[r2SCAN+rVV10] CaBiS2F (P4/nmm): layer thickness between outermost nuclei = 10.66 Å, layer strain when freed = -0.2 %, layer spacing in the crystal = 13.74 Å, shortest contact between layers = 3.39 Å
[DFT (r2SCAN)] Ca2PtGe2 (C2/m): energy of formation = -0.90 eV per atom
[DFT (r2SCAN)] Mg₂Rh₂Zn (P4/mbm): field gradient Vzz (Mg) = 1.79 ×10²¹ V/m², field gradient's asymmetry (Mg) = 0.72, quadrupole coupling size (Mg) = 8.61 MHz, highest NQR line (Mg) = 2.39 MHz, field gradient Vzz (Rh) = 6.85 ×10²¹ V/m², field gradient's asymmetry (Rh) = 0.44
[DFT (r2SCAN)] LaY₄Mg (P4/mmm): net moment = 0.00 μB per atom
[hybrid DFT (HSE06)] bridgmanite (MgSiO₃), v(O), crystallographic site 8d, x/a = 0.2, y/b = 0.55, z/c = 0.7: transition level above valence band (-1/-2) = 6.93 eV, transition level below conduction band (-1/-2) = 1.00 eV
[r2SCAN+U] Cu2MoO4 (Cmc21): energy of formation = -1.32 eV per atom
[DFT (r2SCAN)] BaV₂SiO₈ (P3̄): electron Frohlich coupling = 6.27, mean longitudinal polar phonon = 64 meV
[DFT (r2SCAN)] YRhGe₃ (I4mm): field gradient Vzz (Y) = 0.63 ×10²¹ V/m², field gradient's asymmetry (Y) = 0.00, field gradient Vzz (Rh) = -3.73 ×10²¹ V/m², field gradient's asymmetry (Rh) = 0.00
[r2SCAN with HSE06 band edges] LaTa₃O₉ (C2/m), Ta(La) (remark: further charges may be stable): emission width at 300 K (hole capture at charge +1) = 0.60 eV
[DFT (r2SCAN)] Fe2CoAl (Immm): mean Bader basin volume (Fe) = 12.7 Å³, mean Bader basin volume (Co) = 15.3 Å³, mean Bader basin volume (Al) = 6.8 Å³
[r2SCAN+U] NiCr₂O₄ (Ima2), temperature: 600 K: frequency below which heat is carried in 100 nm grains (50%) = 119 cm-1, frequency below which heat is carried in 100 nm grains (90%) = 315 cm-1
[DFT (r2SCAN)] CaCu₉Sn₂ (P4/mbm): permittivity at 633 nm (ε1) = -7.3, permittivity at 633 nm (ε2) = 24
[DFT (r2SCAN)] Zr₃TaWN₃ (P4/nmm): density = 10.55 g/cm³, energy above competing phases = 49 meV/atom, cohesive energy = 7.36 eV/atom, states at Fermi level = 0.37 per eV per atom
[DFT (r2SCAN)] Mg₃Pt₂ (Immm): shear modulus = 39.8 GPa, Young's modulus = 105 GPa, Poisson ratio = 0.32, density = 8.69 g/cm³, hydrostatic bulk modulus = 96.3 GPa, universal anisotropy index = 0.86
[r2SCAN+rVV10] HgAuSe (C2/m): energy above hull = 63 meV/atom, cohesive energy = 2.53 eV/atom, density = 10.6 g/cm³, formation energy with spin-orbit coupling = -0.095 eV/atom
[DFT (r2SCAN)] Fe₅Co₂Sn (I4/mmm): net moment = 2.21 μB per atom
[LDA (VWN)] Zr₂CuAs₄ (P4̄m2): density of states within about 0.2 eV of the Fermi level = 0.257 states/eV per atom
[DFT (r2SCAN)] Ba₂AgAl₄Ge₃ (P4̄m2): interband ε2 (3 eV) = 17, interband ε2 (5 eV) = 6.3
[r2SCAN+rVV10] MoO₂(TeO₃) (P2₁/c): energy above hull = 16 meV/atom, cohesive energy = 4.91 eV/atom, density = 5.36 g/cm³, formation energy with spin-orbit coupling = -1.655 eV/atom
[DFT (r2SCAN)] orthorhombic AgAlO₂: vibrational free energy (50 K) = 68 meV/atom, vibrational free energy (100 K) = 65 meV/atom, vibrational free energy (200 K) = 51 meV/atom, vibrational free energy (298 K) = 31 meV/atom, vibrational free energy (600 K) = -68 meV/atom, vibrational free energy (1000 K) = -254 meV/atom
[DFT (r2SCAN)] Ca₄GeP₄ (P4₂/nmc), temperature: 300 K: cubic forces at classical thermal displacements percent of harmonic = 19, four phonon percent of heat carrying phonons scattering = 5, tunnelling percent of conductivity = 7
[DFT (r2SCAN)] YbCuBi (P6₃mc): mean interband ε2 from 800 to 2500 nm = 16
[DFT (r2SCAN)] LaFeN₃ (P1̄): largest spin moment within a sphere = 2.29 μB
[r2SCAN shifted to the HSE06 gap] RbTaWO₆ (Ima2): refractive index at long wavelengths = 2.03, electronic permittivity = 4.11, refractive index at 589 nm = 2.09, birefringence at long wavelengths = 0.063, birefringence at 589 nm = 0.074, Abbe number = 23